Task: estimate the DFT-PBEsol result for Ra2Be4AsP3 in Amm2, No. 38.
Answer: unit cell volume 373.1 Å³ and number of formula units Z 2

Task: estimate the DFT-r2SCAN result for YPdSn3 in I4mm.
Answer: unit cell volume (Z = 2) 252.0 Å³ and volume per atom 25.20 Å³